Calculations on Ba2Sr2O3 (Cmm2) with DFT (PBEsol) yield a unit cell volume (Z = 2) of 394.9 Å³. Calculations on InTe-II with optB88-vdW yield a unit cell volume (Z = 4) of 248.5 Å³. With DFT-LDA, we obtain for In2Ag2SnSb (P4mm) a unit cell volume (Z = 1) of 136.2 Å³ and a volume per atom of 22.70 Å³. With WC, we obtain for KH2PO3S (Cm) a cell volume V of 230.5 Å³ and a number of formula units Z of 2. Calculations on NaCl-type CsI with PET-MAD-S 1.6+D3(BJ) (machine-learned potential) yield a cell volume of 454.0 Å³, a number of atoms in the cell of 8 and a volume per atom of 56.75 Å³. With DFT (PBEsol), we obtain for Hf2ZrTaN4 (Cmmm) a unit cell volume (16 atoms) of 179.7 Å³. With DFT (PBEsol), we obtain for Cs2PbSiO4 (P-3m1) a unit cell volume of 135.1 Å³ and a number of atoms in the cell of 8. With DFT (PBEsol), we obtain for Al2BAs3 (P3m1) a unit cell volume (Z = 1) of 119.0 Å³. Calculations on MgZr2Mo (P4/mmm) with r2SCAN+rVV10 yield a conventional cell volume (Z = 1) of 81.67 Å³. With r2SCAN+rVV10, we obtain for KNa2VO4 (I-42m) a unit cell volume of 234.1 Å³ and a number of atoms in the cell of 16. Calculations on CaTiAs2O8 (C2/m) with hybrid DFT (HSE06) yield a unit cell volume (Z = 2) of 320.0 Å³. With DFT (PBE), we obtain for α-Ti (P63/mmc) a unit cell volume (2 atoms) of 34.59 Å³ and a volume per atom of 17.30 Å³.